crystal & space group & method & remark & magnetic moment [μB per formula unit] \\
\hline
NiCl & Fm-3m & DFT (r2SCAN) & another spin order may be lower & 1.0 \\
n = 3 Ruddlesden–Popper Ti3Sr4O10 & - & r2SCAN+U+rVV10 & - & 0.00 \\
Cr3Cs4Br2Cl10 & Cm & r2SCAN+U & the magnetic order is undecided & 10.00 \\
MnNiK2Te3 & Cm & DFT (r2SCAN) & - & 0.00 \\
PtNi6 & C2/m & DFT (r2SCAN) & - & 4.89 \\
Na3Mn2Co2P4 & I4mm & DFT (r2SCAN) & - & 1.4 \\
Ta8Rh7GaSr16O48 & I4/m & r2SCANh & - & 0.00 \\
Ba3Cu2Au2 & Immm & DFT (PBE) & - & 0.00 \\
Pr2NiRhO6 & P21/c & r2SCAN+U & 4f moments left out & 0.00 \\
Rh7Mg4P6 & Im-3m & DFT (PBE) & - & 0.00 \\
EuNiH3 & Pm-3m & DFT (r2SCAN) & - & 6.95 \\
ScCuP2Se6 & R3 & rVV10 & - & 0.00 \\